According to PET-OMat-S (machine-learned potential), Sb1 Zr3 [I4̄, No. 82] has a unit-cell volume of 743.1 Å³ and a number of formula units Z of 8.
According to r²SCAN, Sn [C222₁, No. 20] has a volume of the conventional unit cell of 1020 Å³ and a number of atoms in the cell of 28.
According to PET-OMAD-S (machine-learned potential), Mg1 Se2 Sr1 [P4/mmm, No. 123] has a cell volume V of 102.7 Å³ and a number of formula units Z of 1.
According to r2SCAN+rVV10, Br2 Po2 Th1 [C2/m, No. 12] has a conventional cell volume of 714.4 Å³ and a number of atoms in the cell of 20.
According to r2SCAN+rVV10, C15 ZrZn2 [Fd-3m] has a unit-cell volume of 393.1 Å³ and a number of formula units Z of 8.
According to r²SCAN, Ni2GeSb [Pmma] has a conventional cell volume (16 atoms) of 246.4 Å³.
At the PET-OMat-S (machine-learned potential) level, rutile GeO2 [P42/mnm] shows a volume of the unit cell (6 atoms) of 58.56 Å³ and a volume per atom of 9.759 Å³.
According to PBEsol, Ga1 Hf1 Ti3 Zr3 [P3m1, No. 156] has a unit cell volume (Z = 2) of 305.7 Å³.
At the PBEsol level, Ba1 Mo1 O6 W1 [P3̄1c, No. 163] shows a cell volume V of 273.5 Å³, a number of atoms in the cell of 18 and a volume per atom of 15.19 Å³.
According to r²SCAN, Ag1 Ge1 Se4 Sn2 [P2/m, No. 10] has a cell volume of 190.8 Å³ and a number of formula units Z of 1.
At the PBEsol level, H1 Li1 Se1 [Ama2, No. 40] shows a cell volume (12 atoms) of 211.9 Å³.
According to PBE, Br4 Cd3 F2 [I4/mmm, No. 139] has a unit-cell volume (18 atoms) of 568.2 Å³ and a volume per atom of 31.57 Å³.
At the r²SCAN level, CrFeAl4 [P4/mmm] shows a unit cell volume (Z = 1) of 80.04 Å³ and a volume per atom of 13.34 Å³.
At the PBEsol level, Al2 B2 Fe1 [P4/mbm, No. 127] shows a cell volume (Z = 2) of 94.48 Å³.
According to PET-OMat-S+D3(BJ) (machine-learned potential), Se2 Zr1 [Pca2₁, No. 29] has a unit-cell volume (Z = 4) of 271.7 Å³ and a volume per atom of 22.65 Å³.
According to r²SCAN, Ag2 C3 Cu1 N3 S2 Se1 [Cm, No. 8] has a unit cell volume of 516.0 Å³ and a number of formula units Z of 2.
According to PBEsol, Ca2PdAu3Ga2 [P3m1] has a volume of the conventional unit cell of 157.2 Å³ and a number of atoms in the cell of 8.
At the MACE-MPA-0 (machine-learned potential) level, RuFe [Cm] shows a conventional cell volume of 152.6 Å³ and a number of formula units Z of 6.
At the HSE06 level, ZnHgSTe [Pmm2] shows a unit cell volume of 216.2 Å³ and a number of formula units Z of 2.
According to HSE06, Ga2 In4 P1 Sb5 [C2, No. 5] has a cell volume (Z = 2) of 609.5 Å³.
At the r²SCAN level, B1 Bi3 O9 Te1 [P6₃, No. 173] shows a volume of the conventional unit cell of 393.7 Å³, a number of atoms in the cell of 28 and a volume per atom of 14.06 Å³.
At the PBEsol level, Au1 Ba4 Li3 Pd4 Zn4 [R3m, No. 160] shows a unit cell volume (hexagonal axes, Z = 3) of 1130 Å³.
According to PBE, As1 Os1 P1 [Pmn2₁, No. 31] has a volume of the unit cell (Z = 2) of 96.86 Å³ and a volume per atom of 16.14 Å³.
According to r²SCAN, Pb5 S1 Se3 Te1 [R3m, No. 160] has a cell volume V (hexagonal axes) of 896.9 Å³ and a number of formula units Z of 3.
At the PBEsol level, Ir1 O4 Ta1 [C2/m, No. 12] shows a cell volume of 314.0 Å³ and a number of formula units Z of 4.
At the PET-MAD-S 1.6 (machine-learned potential) level, BeHg2Te2Se [Cm] shows a unit cell volume (Z = 4) of 698.6 Å³ and a volume per atom of 29.11 Å³.
According to r²SCAN, Ni6RhPt5 [Immm] has a unit cell volume of 312.2 Å³ and a number of formula units Z of 2.
According to PBEsol, F6 Ge1 W1 [R3̄, No. 148] has a cell volume V (hexagonal axes) of 373.0 Å³, a number of formula units Z of 3 and a volume per atom of 15.54 Å³.
At the r²SCAN level, YMnAl [Imma] shows a volume of the conventional unit cell of 241.8 Å³ and a number of formula units Z of 4.
According to Stillinger-Weber (force field), Cd1 S2 Zn1 [P4̄m2, No. 115] has a unit cell volume of 88.62 Å³, a number of formula units Z of 1 and a volume per atom of 22.16 Å³.
According to PBEsol, PbTi2GeO6 [P4mm] has a cell volume (10 atoms) of 129.4 Å³ and a volume per atom of 12.94 Å³.
According to r²SCAN, Al1 Eu2 O6 Ti1 [P2₁/c, No. 14] has a unit cell volume of 222.2 Å³, a number of atoms in the cell of 20 and a volume per atom of 11.11 Å³.